DFT results

compound & space group & case & method & result \\
\hline
Ni2Cu3Al3 & P-62m, hexagonal & - & DFT (r2SCAN) & field gradient Vzz (Ni) -0.67 ×10²¹ V/m²; field gradient's asymmetry (Ni) 0.00; quadrupole coupling size (Ni) 2.63 MHz; highest NQR line (Ni) 1.32 MHz; field gradient Vzz (Cu) 2.80 ×10²¹ V/m²; field gradient's asymmetry (Cu) 0.11 \\
Fr2NaTiF6 & C2/m, monoclinic & - & r2SCAN+U & electron density of states mass 14 m_e; effective density of conduction states at 300 K 1.4e+21 per cm³; distance to the next conduction band of its spin 0.00 eV; distance to the conduction bottom of the other spin 0.66 eV; hole density of states mass 16 m_e; effective density of valence states at 300 K 1.6e+21 per cm³ \\
LaBiAl2O6 & R3, rhombohedral & +3% biaxial strain in the (0001) plane & LDA (VWN) & theoretical smallest direct gap 3.227 eV \\
KLi4NbO5 & P-1, triclinic & - & DFT (r2SCAN) & hole Frohlich coupling 7.55; mean longitudinal polar phonon 67 meV \\